Formula & Space group & Functional & Result \\
\hline
RbNiMnS3 & P21/m & r2SCAN & Ni–S nearest-neighbor distance 2.22 angstrom; Mn–S nearest-neighbor distance 2.37 angstrom; Rb–S nearest-neighbor distance 3.25 angstrom \\
Sr2CeUO6 & P21/c & r²SCAN+U & U–O nearest-neighbor distance 2.15 angstrom; Ce–O nearest-neighbor distance 2.37 angstrom; Sr–O nearest-neighbor distance 2.50 angstrom \\
La$_{2}$Ir$_{3}$PtAl$_{4}$ & P$\bar{4}$m2 & r2SCAN & Ir–Al nearest-neighbor distance 2.49 angstrom; Pt–Al nearest-neighbor distance 2.49 angstrom; La–Ir nearest-neighbor distance 3.24 angstrom \\
LaCuSe$_{2}$ & P2$_{1}$/c & r2SCAN & Cu–Se nearest-neighbor distance 2.46 angstrom; La–Se nearest-neighbor distance 2.98 angstrom \\
V3WSe8 & Cm & r²SCAN+rVV10 & V–Se nearest-neighbor distance 2.48 angstrom; W–Se nearest-neighbor distance 2.51 angstrom \\
FeCoGe4 & Cmmm & r2SCAN & Fe–Ge nearest-neighbor distance 2.29 angstrom; Co–Ge nearest-neighbor distance 2.30 angstrom \\
C18H4F10O6 & Aea2 & r²SCAN+rVV10 & C–H nearest-neighbor distance 1.08 angstrom; smallest carbon–carbon separation d$_{min}$ 1.20 angstrom; C–O nearest-neighbor distance 1.20 angstrom; C–F nearest-neighbor distance 1.33 angstrom \\
Y10NiCd3 & P63/mmc & r2SCAN & Y–Ni nearest-neighbor distance 2.74 angstrom; Y–Cd nearest-neighbor distance 3.11 angstrom \\
Ba$_{2}$BiFeO$_{6}$ & Fm$\bar{3}$m & r²SCAN+U & Fe–O nearest-neighbor distance 2.02 angstrom; Bi–O nearest-neighbor distance 2.11 angstrom; Ba–O nearest-neighbor distance 2.92 angstrom \\
Sr$_{2}$Pd$_{2}$Bi & C2/c & r²SCAN+rVV10 & smallest palladium–palladium separation d$_{min}$ 2.74 angstrom; Pd–Bi nearest-neighbor distance 2.83 angstrom; Sr–Pd nearest-neighbor distance 3.12 angstrom \\
ScMgPdGa & F$\bar{4}$3m & r2SCAN & Mg–Pd nearest-neighbor distance 2.83 angstrom; Sc–Ga nearest-neighbor distance 2.83 angstrom; Sc–Pd nearest-neighbor distance 2.83 angstrom \\
Ba$_{3}$Ag$_{4}$Zn$_{2}$ & C2/m & r2SCAN & Ag–Zn nearest-neighbor distance 2.67 angstrom; Ba–Ag nearest-neighbor distance 3.50 angstrom \\
In$_{11}$S$_{16}$ & P$\bar{4}$m2 & r2SCAN & In–S nearest-neighbor distance 2.48 angstrom \\
Y$_{6}$AgZn$_{3}$ & P2$_{1}$/m & r2SCAN & Y–Zn nearest-neighbor distance 2.81 angstrom; Y–Ag nearest-neighbor distance 2.92 angstrom \\
KPb2F5 & Cmcm & r2SCAN & Pb–F nearest-neighbor distance 2.39 angstrom; K–F nearest-neighbor distance 2.57 angstrom \\
Sc$_{3}$Pd$_{2}$In & P4/mmm & r2SCAN & Sc–Pd nearest-neighbor distance 2.83 angstrom; Sc–In nearest-neighbor distance 3.11 angstrom \\
Ti$_{3}$C$_{2}$Sb & P6$_{3}$/mmc & r2SCAN & Ti–C nearest-neighbor distance 2.11 angstrom; Ti–Sb nearest-neighbor distance 2.90 angstrom \\
BaSrAu2As2 & P-3m1 & r²SCAN+rVV10 & Au–As nearest-neighbor distance 2.61 angstrom; Sr–Au nearest-neighbor distance 3.31 angstrom; Ba–As nearest-neighbor distance 3.45 angstrom \\
Ti$_{6}$Pt$_{5}$Cu & C2/m & r2SCAN & Ti–Pt nearest-neighbor distance 2.72 angstrom; Ti–Cu nearest-neighbor distance 2.77 angstrom \\
Cs$_{3}$KCdCl$_{6}$ & R$\bar{3}$c & r²SCAN+rVV10 & Cd–Cl nearest-neighbor distance 2.66 angstrom; K–Cl nearest-neighbor distance 3.09 angstrom; Cs–Cl nearest-neighbor distance 3.45 angstrom \\
La2Rh4CuGa3 & P-4m2 & r2SCAN & Rh–Ga nearest-neighbor distance 2.47 angstrom; Rh–Cu nearest-neighbor distance 2.52 angstrom; La–Rh nearest-neighbor distance 3.26 angstrom \\
MgRhPd$_{2}$B & P4/mmm & r2SCAN & Rh–B nearest-neighbor distance 2.03 angstrom; Pd–B nearest-neighbor distance 2.07 angstrom; Mg–Pd nearest-neighbor distance 2.90 angstrom \\
NaNp$_{2}$Cl$_{8}$ & P$\bar{1}$ & r²SCAN+rVV10 & Np–Cl nearest-neighbor distance 2.58 angstrom; Na–Cl nearest-neighbor distance 2.63 angstrom \\
V$_{4}$Mo$_{3}$Ru & Pmmm & r2SCAN & V–Mo nearest-neighbor distance 2.61 angstrom; V–Ru nearest-neighbor distance 2.62 angstrom \\
InZrTe & P4/nmm & r2SCAN & smallest indium–indium separation d$_{min}$ 2.85 angstrom; Zr–Te nearest-neighbor distance 3.01 angstrom \\
MgZn$_{10}$In & Pmmm & r2SCAN & smallest zinc–zinc separation d$_{min}$ 2.53 angstrom; Mg–Zn nearest-neighbor distance 2.98 angstrom; Zn–In nearest-neighbor distance 3.01 angstrom \\
Ti$_{5}$TaO$_{12}$ & C2/m & r²SCAN+U & Ti–O nearest-neighbor distance 1.91 angstrom; Ta–O nearest-neighbor distance 1.97 angstrom \\
BaMnCm$_{2}$S$_{5}$ & I4/mcm & r2SCAN & Mn–S nearest-neighbor distance 2.33 angstrom; minimum Cm–S interatomic distance 2.74 angstrom; Ba–S nearest-neighbor distance 3.38 angstrom \\
Cr(SO$_{4}$)F & C2/c & r²SCAN+U & S–O nearest-neighbor distance 1.47 angstrom; Cr–F nearest-neighbor distance 1.92 angstrom \\
Rb4TlO3 & Cc & r²SCAN+rVV10 & Tl–O nearest-neighbor distance 2.22 angstrom; Rb–O nearest-neighbor distance 2.66 angstrom \\
TiRhZnAl & F$\bar{4}$3m & r2SCAN & Rh–Al nearest-neighbor distance 2.65 angstrom; Ti–Rh nearest-neighbor distance 2.65 angstrom; Ti–Zn nearest-neighbor distance 2.65 angstrom \\
GdCo$_{2}$Ge$_{2}$ & I4/mmm & r2SCAN & Co–Ge nearest-neighbor distance 2.32 angstrom; Gd–Ge nearest-neighbor distance 3.08 angstrom \\